| crystal | space group | system | functional | result |
|---|---|---|---|---|
| Pt6Cu2B (platinum copper boride) | Fm-3m | - | DFT (r2SCAN) | closest Pt–B contact distance 2.06 Å; closest Pt–Cu contact distance 2.82 Å |
| ZrMnGe | Pnma | neutral Mn vacancy | DFT (r2SCAN) | ΔM_tot per vacancy 4.04 μB |
| intermetallic Mg3Ni4Ga2 | C2/m | - | DFT (r2SCAN) | formation energy from the elements -0.2 eV per atom |
| W3N (tungsten nitride) | P6322 | - | vdW-DF-C09 | electronic DOS in a window of about ±0.2 eV centered on the Fermi energy 0.536 states/eV per atom |
| VCo6Zn5 | Cmmm | - | DFT (r2SCAN) | electric field gradient (EFG) Vzz at vanadium nuclei -0.39 ×10²¹ V/m²; EFG asymmetry parameter η at the V site 0.52; V NQCC (absolute value) 0.496 MHz; highest V NQR frequency 0.103 MHz |
| BaGa4O7 (barium gallium oxide) | Pmn21 | Ni-on-Ga substitution, Wyckoff position 4b at (0.25, 0.19, 0.48), most favourable chemical potential limit for the defect | r2SCAN with HSE06 band edges | formation energy (EF = Eg/2) 1.23 eV |
| intermetallic CaAg3Ga2 | Cmmm | - | DFT (r2SCAN) | Ca 3d contribution to N(EF) in states per eV per Ca atom 0.43; Ag 4d contribution to N(EF) in states per eV per Ag atom 0.053; Ga 4s contribution to N(EF) in states per eV per Ga atom 0.069; Ga 4p contribution to N(EF) in states per eV per Ga atom 0.42 |
| intermetallic Sr2Pd4In3 | Cmce | - | DFT (r2SCAN) | ε″ (interband, 0.5 eV) 108; ε″ (interband, 0.75 eV) 64; ε″ (interband, 1 eV) 37; ε″ (interband, 1.25 eV) 24; ε″ (interband, 1.5 eV) 16; ε″ (interband, 2 eV) 11 |
| intermetallic ErMn6Sn6 | P6/mmm | - | DFT (r2SCAN) | elastic constant C11 122 GPa; elastic constant C12 22.6 GPa; elastic constant C13 33.7 GPa; elastic constant C33 173 GPa; elastic constant C44 46.4 GPa |
| lead diselenide | I4/mcm | electrons in the conduction band | HSE06+SOC | Seebeck coefficient S at T = 600 K and doping concentration 1e+18 cm⁻³ -54 uV/K; Seebeck coefficient S at T = 600 K and doping concentration 1e+19 cm⁻³ -79 uV/K; Seebeck coefficient S at T = 600 K and doping concentration 1e+20 cm⁻³ -84 uV/K |
| intermetallic CaLaAgCu | F-43m | - | DFT (r2SCAN) | volume 25 Å³ per atom |
| C15H13ClN4O | P-1 | - | hybrid DFT (HSE06) | calculated E_gap 4.2 eV |
| intermetallic NiCuBi2 | P-3m1 | - | PET-OMat-S (machine-learned potential) | elastic modulus C44 38.10 GPa; Hill-averaged Poisson ratio 0.306; isotropic aggregate VP 3.317 km s⁻¹; vt (polycrystal) 1.753 km s⁻¹; elastic Debye temperature θD 212.4 K |
| intermetallic Ni4Pd2InSn | Amm2 | - | DFT (r2SCAN) | mean Pd–neighbor distance (12 nearest neighbors) 2.696 Å |
| intermetallic Ti4AgAu | P4/mmm | - | DFT (r2SCAN) | modulus of rigidity (G) 54.3 GPa; E 143 GPa; negative ratio of transverse to axial strain 0.32; ρ 8.06 g cm⁻³; bulk modulus under hydrostatic loading 133 GPa; universal anisotropy index A^U 2.3 |
| ordered Ba0.5Sr0.5CaOTe | P3m1 | ε_biax = +2.4% in the (0001) plane | DFT (r2SCAN) | out-of-plane strain normal to (0001) -2.458 % |